Calculated properties

Q: What does r2SCAN give for monoclinic strontium tellurate (P2/c)?
A: The cell volume (12 atoms) is 175.3 Å³ and the volume per atom is 14.61 Å³.

Task: estimate the PBE result for orthorhombic barium gold zirconium selenide BaAu$_{2}$ZrSe$_{4}$ (Imm2).
Answer: cell volume (Z = 2) 509.0 Å³

Task: estimate the LDA result for hexagonal Ge$_{3}$C (P$\bar{6}$m2).
Answer: cell volume 132.3 Å³ and number of formula units Z 2

Q: What does PBEsol give for rhombohedral Cd$_{2}$Mg$_{3}$S$_{2}$Te$_{3}$ (R3m)?
A: The cell volume (hexagonal axes) is 882.6 Å³ and the number of formula units Z is 3.

Task: estimate the r2SCAN+rVV10 result for monoclinic C$_{2}$H$_{8}$INS (P2$_{1}$/c).
Answer: cell volume 616.7 Å³ and number of formula units Z 4

Task: estimate the PBEsol result for orthorhombic Ba$_{2}$SnAsBi (Cmc2$_{1}$).
Answer: cell volume (Z = 4) 725.6 Å³

Q: What does r2SCAN give for trigonal Ti$_{8}$Sn$_{2}$C$_{3}$N$_{3}$ (P$\bar{3}$m1)?
A: The cell volume is 193.9 Å³ and the number of formula units Z is 1.

Q: What does r2SCAN give for monoclinic Lu$_{3}$ScH$_{4}$O$_{4}$Se$_{4}$ (Cm)?
A: The cell volume is 496.8 Å³, the number of atoms in the cell is 32 and the volume per atom is 15.53 Å³.

Q: What does r2SCAN give for TbAgGa2 (Cmcm)?
A: The cell volume (Z = 4) is 309.4 Å³.

Task: estimate the r2SCAN+U result for perovskite manganese titanate.
Answer: cell volume 206.8 Å³ and number of formula units Z 4

Q: What does r2SCAN give for triclinic strontium ruthenium oxide Sr$_{16}$Ru$_{15}$O$_{48}$ (P$\bar{1}$)?
A: The cell volume (79 atoms) is 970.1 Å³.

Task: estimate the r2SCAN result for SmAgUO5 (P-1).
Answer: cell volume (16 atoms) 243.7 Å³ and volume per atom 15.23 Å³

Q: What does r2SCAN give for monoclinic lutetium molybdate (C2/c)?
A: The cell volume (Z = 4) is 876.5 Å³.

Task: estimate the GFN1-xTB (tight binding) result for rhombohedral tungsten cobalt nickel silicide WCo$_{2}$Ni$_{2}$Si$_{7}$ (R3m) (remark: doubtful: it relaxed to a cell whose proportions differ from the given one's by over 8%).
Answer: cell volume (hexagonal axes, 36 atoms) 558.0 Å³

Q: What does rev-vdW-DF2 give for bcc aluminum?
A: The cell volume is 33.97 Å³, the number of atoms in the cell is 2 and the volume per atom is 16.98 Å³.

Task: estimate the PBE result for tetragonal niobium iron phosphide Nb$_{4}$FeP (P4/mcc).
Answer: cell volume 191.5 Å³, number of atoms in the cell 12 and volume per atom 15.96 Å³

Q: What does r2SCAN give for orthorhombic tantalum palladium phosphide TaPdP$_{2}$ (Pnma)?
A: The cell volume (Z = 4) is 239.4 Å³.

Q: What does r2SCAN+rVV10 give for trigonal yttrium nickel titanium sulfide YNiTiS$_{5}$ (P3)?
A: The cell volume (Z = 10) is 1592 Å³ and the volume per atom is 19.90 Å³.

Task: estimate the PET-MAD-S 1.6 (machine-learned potential) result for trigonal tin silicide SnSi$_{5}$ (P3m1).
Answer: cell volume 134.1 Å³ and number of formula units Z 1

Task: estimate the r2SCAN result for monoclinic Rh$_{2}$In$_{11}$ intermetallic (Pm).
Answer: cell volume (13 atoms) 327.1 Å³

Task: estimate the HSE06+D3 result for Sb4Se4BrCl3 (P3m1).
Answer: cell volume 349.0 Å³ and number of formula units Z 1

Task: estimate the r2SCAN result for zinc blende gallium bismuthide (F$\bar{4}$3m).
Answer: cell volume 256.5 Å³ and number of atoms in the cell 8

Q: What does PBE give for L12 Ni$_{3}$Fe (Pm$\bar{3}$m)?
A: The cell volume is 44.47 Å³, the number of atoms in the cell is 4 and the volume per atom is 11.12 Å³.

Task: estimate the r2SCAN result for MoSn2 (P6222).
Answer: cell volume 374.8 Å³ and number of atoms in the cell 18

Task: estimate the LDA result for rhombohedral SrTlSCl (R3m).
Answer: cell volume (hexagonal axes, 12 atoms) 340.2 Å³ and volume per atom 28.35 Å³

Q: What does r2SCAN give for monoclinic Nb$_{4}$Mo$_{2}$Si$_{3}$Ge (Cm)?
A: The cell volume is 621.9 Å³ and the number of formula units Z is 4.

Q: What does r2SCAN give for monoclinic Ti$_{3}$Bi intermetallic (P2$_{1}$/m)?
A: The cell volume (8 atoms) is 151.2 Å³ and the volume per atom is 18.90 Å³.

Q: What does r2SCAN give for LuRhIn (Pnma)?
A: The cell volume is 243.1 Å³, the number of formula units Z is 4 and the volume per atom is 20.26 Å³.

Q: What does PBEsol give for monoclinic Co$_{3}$GaAl$_{2}$Zn intermetallic (C2/m)?
A: The cell volume (Z = 2) is 177.0 Å³.

Q: What does PET-MAD-S 1.6 (machine-learned potential) give for diamond-cubic germanium?
A: The cell volume (8 atoms) is 184.0 Å³.

Task: estimate the WC result for trigonal Ba$_{2}$SrHfTi$_{2}$O$_{9}$ (P3m1).
Answer: cell volume 193.6 Å³ and number of formula units Z 1

Q: What does r2SCAN give for trigonal lithium titanium platinum arsenide LiTi$_{2}$Pt$_{3}$As$_{3}$ (P3m1)?
A: The cell volume is 158.2 Å³ and the number of formula units Z is 1.